Simulation summary

YSc4Pd5 (space group P4/mmm)
functional: PET-OMAD-S (machine-learned potential)
minimum optical phonon frequency ω_min at the Γ point (imaginary modes negative): 44.85 1/cm